the (010) Y6CN2 surface (C2/m, No. 12) was studied in r2SCAN, where its specific surface energy equals 1.28 J/m².
the (001) Fe3Si4 surface (C2/m, No. 12) (slab thickness = 13.3 Å) was studied in SevenNet-l3i5 (machine-learned potential), where its specific surface energy equals 2.22 J/m².
The (112) surface of BaTe2 (I4/mcm) (ending in half a plane of Ba2Te2 over Te) was studied in r2SCAN+rVV10, where its specific surface energy equals 0.51 J/m².
The (131) surface of Li4FeSbO6 (C2) was studied in r2SCAN+U, where its specific surface energy equals 0.95 J/m².
Within r2SCAN, the (211) surface of NaAg2 (Fd-3m) is found to have a specific surface energy of 0.72 J/m².
Within r2SCAN+U, the (210) BaDy2MnO5 surface (Pnma, No. 62) is found to have a specific surface energy of 1.19 J/m².
The (100) surface of monoclinic LaTaO4 (P21/c) (ending in O over LaO) was studied in r2SCAN, where its specific surface energy equals 0.86 J/m².
Within r2SCAN, the (10-2) surface of Bi3Nb12VO36 (P1) is found to have a specific surface energy of 0.81 J/m².
The (001) surface of Ba3Sr (Cmcm) (13.7 Å film) was studied in PET-OMAD-S (machine-learned potential), where its specific surface energy equals 0.23 J/m².
Within r2SCAN, the (301) ReP3 surface (Pnma, No. 62) is found to have a specific surface energy of 1.48 J/m².
Within r2SCAN+rVV10, the (001) FeIr2 surface (C2/m, No. 12) (slab thickness = 12.1 Å) (remark: not the ground state; doubtful: it includes the strain energy of another functional's geometry) is found to have a specific surface energy of 3.23 J/m².
Within r2SCAN, the (210) face of AcN (actinium mononitride) (Fm-3m, No. 225) is found to have a specific surface energy of 0.75 J/m².
the (100) Ti2Ni2Sn surface (P42/mnm, No. 136) (slab thickness = 13.5 Å) was studied in MACE-MPA-0 (machine-learned potential), where its specific surface energy equals 1.72 J/m².
Within r2SCAN, the (118) Zr2Si3 surface (I-4m2, No. 119) is found to have a specific surface energy of 1.62 J/m².
Within r2SCAN, the (201) surface of Th2Ge2NbN7 (P-421m) (remark: may be polar) is found to have a specific surface energy of 1.40 J/m².
Within r2SCAN, the (101) SrFe2P2 surface (I4/mmm, No. 139) (slab thickness = 7.1 Å) (remark: doubtful: it includes the strain energy of another functional's geometry) is found to have a specific surface energy of 1.24 J/m².
Within r2SCAN, the (11-1) SrIr2O6 surface (C2/m, No. 12) is found to have a specific surface energy of 0.96 J/m².
Within vdW-DF2, the (100) MoCoNi2Si5 surface (I-4m2, No. 119) (slab thickness = 7.5 Å) (remark: doubtful: it includes the strain energy of another functional's geometry) is found to have a specific surface energy of 1.10 J/m².
the (10-10) HfNbInC surface (P-3m1, No. 164) was studied in r2SCAN, where its specific surface energy equals 1.86 J/m².
Within PBEsol, the (010) BaSn2Te3 surface (P-1, No. 2) (slab thickness = 20.9 Å) is found to have a specific surface energy of 0.32 J/m².
the (101) Sr3Au2Sn surface (P4/mmm, No. 123) (slab thickness = 10.8 Å) was studied in PBEsol, where its specific surface energy equals 0.79 J/m².
The (001) surface of Ag2CdSiSe3S (Cm) was studied in r2SCAN (remark: may be polar), where its specific surface energy equals 0.96 J/m².
Within r2SCAN, the (20-21) CaAl2Si2 surface (P-3m1, No. 164) is found to have a specific surface energy of 0.89 J/m².
the (100) NpCu2Ge2 surface (I4/mmm, No. 139) (slab thickness = 4.0 Å) was studied in r2SCAN (remark: doubtful: the cells may be in different spin or electronic states, so their differences needn't come from the stated change), where its specific surface energy equals 1.37 J/m².
The (001) face of LaAlO3 (lanthanum aluminum oxide) (Imma, No. 74) (half a layer of O termination above O) was studied in r2SCAN, where its specific surface energy equals 1.68 J/m².
Within r2SCAN, the (041) GdMg2Co surface (Cmcm, No. 63) is found to have a specific surface energy of 1.02 J/m².
the (210) MoFeSi surface (Pnma, No. 62) was studied in r2SCAN, where its specific surface energy equals 2.10 J/m².
The (110) face of VO2 (vanadium(IV) oxide) (P21/c, No. 14) was studied in r2SCAN, where its specific surface energy equals 0.68 J/m².
The (11-1) surface of Mg2Si2AsP3 (C2) was studied in r2SCAN, where its specific surface energy equals 0.86 J/m².
The (010) surface of beta-ZrSi (Cmcm) (ending in Si over Zr) was studied in r2SCAN, where its specific surface energy equals 1.82 J/m².
The (113) face of AgGaSe2 (silver gallium diselenide) (P-4m2, No. 115) was studied in r2SCAN+rVV10, where its specific surface energy equals 0.49 J/m².
the (03-2) Zr15MoO32 surface (P1, No. 1) was studied in r2SCAN, where its specific surface energy equals 1.28 J/m².